Computed values

Q: What does r²SCAN give for tetragonal MgScIrPt (space group P4mm, #99)?
A: The electrical resistivity at 300 K is 10.8 micro-ohm cm.